DFT results

Within r2SCAN, Pt2AgZn in P4/mmm is found to have a ΔE_f of -0.34 eV per atom.

Within r2SCAN, the (010) face of Ho2NiSn6 in #65 (top layer Ho, then Sn) is found to have an E_vac − E_F of 2.77 eV.